Simulation summary

* In2Ga2SbAs3 in P4mm: r²SCAN volume 23.0 Å³ per atom
* strontium aluminum oxide Sr₂Al₆O₁₁ in Pnnm, No. 58, F_O, 8h position, fractional coordinates 0.18, 0.55, 0.16: r2SCAN with HSE06 band edges (remark: further charges may be stable) transition level above valence band (+1/-1) 5.73 eV, transition level below conduction band (+1/-1) 0.20 eV
* cubic GeTe (100) on a cubic AlP (110) substrate: r2SCAN+rVV10 with HSE06 band edges valence offset (film less substrate) 1.58 eV, conduction offset (film less substrate) -0.402 eV
* orthorhombic lanthanum orthotantalate, Hf_La, 1 out of 4: HSE06 calculated widest gap near the Fermi level 4.715 eV, calculated gap between filled and empty levels 0.000 eV
* Y₄AgSe₂S in P2/m, No. 10: r²SCAN bulk modulus 76 GPa
* Ba₉Te₂SeC₉ in P6̄2m, No. 189: r²SCAN mean electron effective mass 1.24 electron masses
* chromium tin telluride Cr₄SnTe₈ in R3̄m, No. 166: r2SCAN+rVV10 elastic constant (C11) 70.1 GPa, elastic constant (C12) 21.7 GPa, elastic constant (C13) 24.4 GPa, elastic constant (C33) 35.2 GPa, elastic constant (C44) 19.8 GPa, elastic constant (C14) -7.4 GPa
* MgMoN2 in P63/mmc: PET-MAD-S 1.6 (machine-learned potential) formation energy -1.10 eV per atom
* YAB (YAl3(BO3)4) in R32: PBE+D3 bulk modulus 194 GPa
* Pd₂Si/6H-SiC (0001): r2SCAN with HSE06 band edges (remark: this method failed its lab check) electron barrier 1.48 eV, hole barrier 1.43 eV
* MgSc2VO6 in P1: r2SCAN+U mean spins with what they induce (V) 1 μB
* layered perovskite Rb₂MgF₄: r2SCAN + spin-orbit coupling valence spin splitting 0.00 meV, valence spin splitting coefficient α 0.00 eV Å, conduction spin splitting 0.00 meV, conduction spin splitting coefficient α 0.00 eV Å
* C3H16N2O8P2 in C2/c: r2SCAN+rVV10 field gradient Vzz (P) -3.82 ×10²¹ V/m², field gradient's asymmetry (P) 0.85, field gradient Vzz (N) 2.57 ×10²¹ V/m², field gradient's asymmetry (N) 0.46, quadrupole coupling size (N) 1.27 MHz, highest NQR line (N) 1.10 MHz
* zirconium iron germanide Zr₂Fe₃Ge in P6₃/mmc, No. 194, (112̄0) slab: r²SCAN work function 4.03 eV
* barium yttrium rhenium oxide Ba₃Y₂ReO₉ in P3̄m1, No. 164: r²SCAN mean Bader charge (Ba) 1.59 e, mean Bader charge (Y) 2.18 e, mean Bader charge (Re) 2.86 e, mean Bader charge (O) -1.33 e
* barium strontium sulfide BaSr₅S₆ in C2/m, No. 12: r2SCAN+rVV10 and r2SCAN hole Frohlich coupling 2.52, hole polaron binding 91 meV, hole polaron mass 1.6 m_e, mean longitudinal polar phonon 35 meV